Simulation summary

1. Sc6ZnHgN2 (space group R32): PET-OMat-S (machine-learned potential) unit cell volume (hexagonal axes) 521.6 Å³, number of formula units Z 3
2. barium copper palladium oxide Ba4CuPdO6 (space group C2/m): r2SCAN+rVV10 unit cell volume 407.9 Å³, number of formula units Z 2
3. Ba5B3O9F (space group Pnma): r2SCAN+rVV10 unit cell volume 1143 Å³, number of formula units Z 4, volume per atom 15.87 Å³
4. SbI (space group C2/m): r2SCAN+rVV10 unit cell volume 616.0 Å³, number of formula units Z 8, volume per atom 38.50 Å³